First-principles data

Task: estimate the r2SCAN result for delta-yttrium sesquisulfide (at 600 kelvin).
Answer: ω at 50% κ$_{ph}$ accumulation 46 cm-1 and ω at 90% κ$_{ph}$ accumulation 121 cm-1

Q: What does r2SCAN give for LaTeF in P4/nmm?
A: The volume is 24 Å³/atom.

Task: estimate the HSE06 result for the (001) surface of Ba2TaN3 in C2/c (6.6 Å film).
Answer: surface electron affinity (EA) 1.4 eV

Task: estimate the r²SCAN+rVV10 shifted to the HSE06 gap result for C7H3CdNO4 in No. 14.
Answer: refractive index at 41° from [001] at a wavelength of 589 nm 1.65, real part of the refractive index at 589 nm with the electric field 18° off the a axis 1.96 and index of refraction along b at a wavelength of 589 nm 1.96

Task: estimate the r2SCAN result for Mg$_{2}$Ni$_{3}$Si in P6$_{3}$/mmc, hexagonal.
Answer: V$_{zz}$ at the Mg nucleus -0.84 ×10²¹ V/m², EFG asymmetry parameter η at the Mg site 0.00, modulus of the magnesium nuclear quadrupole coupling e²Qq/h 4.05 MHz, highest NQR transition frequency for Mg 1.22 MHz, V$_{zz}$ at the Ni nucleus -2.76 ×10²¹ V/m² and EFG asymmetry parameter η at the Ni site 0.91

Q: What does r²SCAN+rVV10 give for C$_{7}$H$_{12}$O$_{10}$SZn in Cc, monoclinic?
A: The per-atom electron population of the occupied O(2p) states is 4.9, the occupied O 2p band center relative to the valence band maximum is -4.22 eV, the per-atom electron population of the occupied S(3p) states is 1.5 and the occupied S 3p band center relative to the valence band maximum is -7.23 eV.

Task: estimate the r²SCAN with HSE06 band edges result for O vacancy in BaZrO3 in I4/mcm (site 4a at 0 0 0.25) (remark: further charges may be stable).
Answer: N$_{unpaired}$ (q = +2) 0.00, N$_{unpaired}$ (q = +1) 1 and N$_{unpaired}$ (q = 0) 0.00

Task: estimate the r2SCAN result for Ti3NbS6 in R-3.
Answer: average Ti Bader charge 1.71 e, average Nb Bader charge 1.60 e and average S Bader charge -1.12 e

Task: estimate the r2SCAN result for uranyl oxide (UO$_{3}$) in P2$_{1}$2$_{1}$2$_{1}$, orthorhombic.
Answer: energy above hull (E$_{hull}$) 22 meV/atom, atomization energy per atom 6.71 eV per atom, density ρ 8.80 g/cm³ and formation energy E$_{f}$ calculated with spin–orbit coupling (SOC) -3.258 eV per atom
When it is measured, the density is 8.85 g/cm³ (η, X-ray). When UO3 (orthorhombic) is measured, the formation enthalpy is -1223.8 kJ/mol (298 K).

Task: estimate the r2SCAN result for Ti2MoCu in P4/mmm.
Answer: E$_{form}$ -0.1 eV per atom

Task: estimate the r²SCAN+rVV10 with HSE06 band edges result for hexagonal YCuO$_{2}$(10$\bar{1}$0) on a hexagonal InN(10$\bar{1}$0) substrate.
Answer: VBO (YCuO$_{2}$ − InN) 0.348 eV and CBO (YCuO$_{2}$ − InN) 3.59 eV

Q: What does r²SCAN+U give for BaFe$_{4}$O$_{7}$ in P6$_{3}$/m, hexagonal?
A: The single-axis rms displacement u$_{rms}$ (Ba, 0 K) is 0.039 Å, the single-axis rms displacement u$_{rms}$ (Fe, 0 K) is 0.039 Å and the single-axis rms displacement u$_{rms}$ (O, 0 K) is 0.058 Å.

Task: estimate the r2SCAN result for Zn$_{6}$Ga$_{8}$Al in P$\bar{3}$1m, trigonal.
Answer: ρλ figure of merit along the worst transport axis 10.5 ×10⁻¹⁶ Ω m²

Task: estimate the LDA result for 2H-vanadium(IV) sulfide (strained +3.6% in shear between [1$\bar{1}$00] and [0001]).
Answer: DOS near E$_{F}$ (about ±0.2 eV) 1.028 states/eV per atom and maximum local spin moment 0.024 Bohr magnetons

Task: estimate the r²SCAN+rVV10 result for AgInUTe$_{3}$ in Cmcm, orthorhombic.
Answer: volume 31 Å³/atom

Q: What does PBEsol give for Hf5Bi4 in I4/m (+1.6% biaxial strain in the (001) plane)?
A: The DOS near E$_{F}$ (about ±0.2 eV) is 0.945 states/eV per atom and the mean biaxial stress (tension positive) is 1.633 GPa.